First-principles data

Formula & Symmetry & Functional & Unit cell volume (Z = 4) [Å³] \\
\hline
fluorite CdF2 & Fm-3m & r²SCAN & 156.5 \\